Computed values

InSnSb (space group P3m1) by r2SCAN+rVV10 => unit cell volume 86.31 Å³, number of formula units Z 1